{"formula": "Zr2AgIn(110) slab", "sg": "No. 123", "case": "6.6 Å thick layer", "xc": "HLE17", "work function [eV]": 4.18}
{"formula": "ZrPdAg", "sg": "P63/mmc", "case": "(11-20) surface, 9.4 Å film", "xc": "SOGGA", "work function [eV]": 4.07}